According to r2SCAN meta-GGA, Bi2VTi6 in P-62m has a states at Fermi level with spin-orbit coupling of 0.82 per eV per atom.
According to r²SCAN+U, BiV5O10 in P1 has a net moment of 0.44 μB per atom.
At the r2SCAN meta-GGA level, Ga3RhCo2Zr3 in P-62m shows an energy of formation of -0.65 eV per atom.
According to r²SCAN+rVV10, C24H26Cl14N4Si in C2/m has an energy of formation of -0.17 eV per atom.